We ran revPBE+D3 on Li₃NiCoMnO₆ in #5 and found that its unit-cell volume (Z = 2) is 198.0 Å³ and its volume per atom is 8.250 Å³. We ran DFT-r2SCAN on BaFeO₃ in #186 and found that its unit-cell volume (20 atoms) is 258.8 Å³. When NiSiP₂ in #46 is calculated with DFT-PBEsol, the unit-cell volume (Z = 8) is 531.2 Å³. We ran r2SCAN+rVV10 on Pb₃SrNb₂O₉ in #164 and found that its unit-cell volume is 234.1 Å³ and its number of atoms in the cell is 15. When ZrBeZn in #186 is calculated with DFT-r2SCAN, the unit-cell volume (Z = 2) is 91.98 Å³. We ran vdW-DF-C09 on AgBrCl in #11 and found that its unit-cell volume (Z = 2) is 147.5 Å³. We ran PET-MAD-S 1.6 (machine-learned potential) on ScCuGa2 in R-3m and found that its unit-cell volume (hexagonal axes) is 202.2 Å³ and its number of formula units Z is 3. When NaSrCa₂Nb₄O₁₂ in #6 is calculated with DFT-r2SCAN, the unit-cell volume is 247.2 Å³ and the number of atoms in the cell is 20.